Simulation summary

NaVN₂ (sodium vanadium nitride) (R32)
functional: r2SCAN meta-GGA
ρ_calc: 2.69 g cm⁻³
decomposition energy ΔEd (compound minus competing phases): 95 meV/atom
atomisation energy per atom: 4.65 eV atom⁻¹

MgTa₂O₆ (magnesium tantalum oxide) (Pbcn), substitutional Ce on the Mg site
functional: r2SCAN with HSE06 band edges
ZPL (h⁺ capture at q = +1): 3.39 eV
Franck–Condon relaxation energy on hole trapping by the +1 charge state: 0.99 eV
mean phonon energy of the q → q + 1 hole-capture transition with q = +1: 84 meV
Huang–Rhys factor (lower bound) for hole capture in the +1 charge state: 11.8
classical activation energy for non-radiative capture of a hole by the defect with charge +1: 1.45 eV
luminescence band maximum for radiative capture of a hole by the defect with charge +1: 2.40 eV

BaMgVF6 (P-31c)
functional: r2SCAN+U
Ba-projected mean phonon frequency: 96 cm⁻¹
Mg-projected mean phonon frequency: 349 cm⁻¹
V-projected mean phonon frequency: 262 cm⁻¹
F-projected mean phonon frequency: 272 cm⁻¹

2H-WSe₂ (P6₃/mmc), tungsten divacancy
functional: HSE06 hybrid DFT
M_tot (q = 0): 0 μ_B
M_tot (q = -2): 0 μ_B

intermetallic CaLaSn₆ (P4/mmm)
functional: r2SCAN meta-GGA
unscreened free-electron (Drude) plasma energy: 6.17 eV
minimum Drude plasma frequency over polarization directions: 6.02 eV
energy of the lowest-lying plasmon: 13.34 eV
quasi-static Q_LSPR (−ε1/ε2) at 633 nm: 1.1
total solar absorptance of an opaque surface: 22 %
visible light transmittance of a 10 nm film: 20 %

BiNiO₃ (bismuth nickel oxide) (R3), evaluated at temperature T = 300 K
functional: r2SCAN+U
size of cubic forces relative to harmonic forces in per cent for classical thermal motion: 17
four-phonon scattering as a percentage of all scattering of heat-carrying phonons: 4
100 × κC/(κP + κC): 6

Li₇Nb₁₂O₂₄ (lithium niobium oxide) (P-1)
functional: HSE06 hybrid DFT
calculated spin-resolved band gap (one channel): 0.71 eV

Pt2IrS6 (C2/m)
functional: r2SCAN+rVV10
imaginary part of the interband dielectric function at 0.5 eV: 25
imaginary part of the interband dielectric function at 0.75 eV: 12
imaginary part of the interband dielectric function at 1 eV: 6.5
imaginary part of the interband dielectric function at 1.25 eV: 3.1
imaginary part of the interband dielectric function at 1.5 eV: 5.2
imaginary part of the interband dielectric function at 2 eV: 8.7

MgZnSe2 (R-3m)
functional: HSE06 hybrid DFT
min. optical phonon freq. at Γ (imag. as negative): 57.72 cm⁻¹

Na₆FeS₄ (sodium iron sulfide) (P6₃mc)
functional: r2SCAN meta-GGA
Fe 3d orbital occupancy per atom: 6.4
occupied Fe 3d band center relative to the valence band maximum: -3.30 eV
S 3p orbital occupancy per atom: 5.3
occupied S 3p band center relative to the valence band maximum: -3.19 eV

AgGaTe₀.₇₅S₁.₂₅ (I-42d), randomly substituted solid solution
functional: r2SCAN+rVV10
average silver–tellurium nearest-neighbour (NN) separation: 2.77 Å
average silver–sulfur nearest-neighbour (NN) separation: 2.57 Å
average gallium–tellurium nearest-neighbour (NN) separation: 2.59 Å
average gallium–sulfur nearest-neighbour (NN) separation: 2.31 Å

Bi₂GeSe₄ (R-3m)
functional: HSE06 + spin-orbit coupling
ni at 300 K: 3.9e+15 cm^-3
ni at 600 K: 4.6e+17 cm^-3
ni at 900 K: 4.1e+18 cm^-3